Calculated properties

## AgPu(SO₄)₂ (#12)
r²SCAN shifted to the HSE06 gap results
static index of refraction (electronic only): 1.66
ε∞: 2.77
refractive index at 589 nm: 1.68
double refraction at long wavelengths: 0.033
birefringence Δn at 589 nm: 0.034
Abbe's number: 65

## AgCdInS3 (Cm)
r²SCAN+rVV10 shifted to the HSE06 gap results
static index of refraction (electronic only): 2.44
ε∞: 5.96
refractive index at 589 nm: 2.59
double refraction at long wavelengths: 0.029
birefringence Δn at 589 nm: 0.245
energy at which direct absorption first reaches 1 per micrometre: 1.35 eV

## Eu₂ZnO₂BrCl (#107)
r²SCAN shifted to the HSE06 gap results
static index of refraction (electronic only): 2.03
ε∞: 4.12
refractive index at 589 nm: 2.13
double refraction at long wavelengths: 0.070
birefringence Δn at 589 nm: 0.134
energy at which direct absorption first reaches 1 per micrometre: 2.50 eV

## Cs2KTiBr6 (Immm)
r²SCAN+U+rVV10 shifted to the HSE06 gap results
static index of refraction (electronic only): 1.77
ε∞: 3.14
refractive index at 589 nm: 1.82
energy at which direct absorption first reaches 1 per micrometre: 2.82 eV
calculated excess of the optical onset over the energy gap: 0.30 eV
energy at which direct absorption first reaches 10 per micrometre: 4.16 eV

## Ba₂Cu(PO₄)₂ (#12)
r²SCAN shifted to the HSE06 gap results
static index of refraction (electronic only): 1.63
ε∞: 2.67
refractive index at 589 nm: 1.65
double refraction at long wavelengths: 0.069
birefringence Δn at 589 nm: 0.085
Abbe's number: 44

## C₁₆H₁₃Br₄N (#2)
r²SCAN+rVV10 shifted to the HSE06 gap results
static index of refraction (electronic only): 1.89
ε∞: 3.57
refractive index at 589 nm: 1.97
double refraction at long wavelengths: 0.547
birefringence Δn at 589 nm: 0.662
Abbe's number: 14

## SrAu₂(SO₄)₄ (#15)
r²SCAN shifted to the HSE06 gap results
static index of refraction (electronic only): 1.77
ε∞: 3.12
refractive index at 589 nm: 1.83
double refraction at long wavelengths: 0.256
birefringence Δn at 589 nm: 0.319
Abbe's number: 15

## Cs₅SbS₄F₂ (#38)
r²SCAN+rVV10 shifted to the HSE06 gap results
static index of refraction (electronic only): 1.78
ε∞: 3.17
refractive index at 589 nm: 1.83
double refraction at long wavelengths: 0.022
birefringence Δn at 589 nm: 0.025
Abbe's number: 21